[PBEsol] Al₂CuAgO₄ [P-6m2]: lowest optical phonon at the zone centre (negative if imaginary) = 64.36 cm⁻¹, mean electronic relative permittivity = 5.837, long-wavelength refractive index (mean over directions) = 2.416, birefringence (extraordinary less ordinary index) = -0.247
[r2SCAN] AlB2-type zirconium diboride: energy given off on taking up solid Mg = 0.00 eV per Mg atom, mass that the first step takes up as Mg = 0.0 %
[r2SCAN+rVV10 shifted to the HSE06 gap] BaHgBr6 [P2/m]: refractive index at 589 nm (along b) = 1.92, refractive index at 589 nm (at 43° from c) = 1.98, refractive index at 589 nm (at 34° from a) = 3.37
[PET-OMAD-S (machine-learned potential)] Bi₂GaIn₈ [Immm] (remark: without LO-TO splitting): highest zone-center phonon frequency = 118 cm-1
[r2SCAN+U+rVV10] CsCuPuCl6 [C2]: quadrupole coupling size (Cu) = 8.62 MHz, highest NQR line (Cu) = 4.44 MHz
[r2SCAN with HSE06 band edges] AlGaO₃ [R32], Si_Al center, growth conditions giving the lowest defect formation energy: formation energy with Fermi level in mid gap = 0.35 eV
[r2SCAN + spin-orbit coupling] K3Ti(O2)2F3 [Cmcm]: valence spin splitting = 0.00 meV, valence spin splitting coefficient α = 0.00 eV Å, conduction spin splitting = 0.00 meV, conduction spin splitting coefficient α = 0.00 eV Å
[r2SCAN] Pt₆IrRh [C2/m]: mean Bader charge (Rh) = 0.29 e, mean Bader charge (Ir) = 0.18 e, mean Bader charge (Pt) = -0.08 e
[r2SCAN] RhScZnO₄ [Imma]: rms displacement along one axis (Rh, 0 K) = 3.0 pm, rms displacement along one axis (Rh, 300 K) = 5.5 pm
[r2SCAN+rVV10] Sn₃SeS₃ [P2₁/m]: field gradient Vzz (Se) = 13.2 ×10²¹ V/m², field gradient's asymmetry (Se) = 0.79
[r2SCAN+rVV10] SbSiTe₃ [R-3]: volume = 32 Å³/atom
[r2SCAN] Ta5Nb5Mo2 [C2/m]: reflectance (450 nm) = 53 %, reflectance (550 nm) = 51 %, reflectance (633 nm) = 54 %, reflectance (650 nm) = 55 %